First-principles data

LiBa2ReN4 (space group P21/m) by r2SCAN meta-GGA → vibrational entropy (50 K) 23.2 J/(mol K), vibrational entropy (100 K) 65.6 J/(mol K), vibrational entropy (200 K) 139.2 J/(mol K), vibrational entropy (298 K) 196.0 J/(mol K), vibrational entropy (600 K) 316.0 J/(mol K), vibrational entropy (1000 K) 412.0 J/(mol K)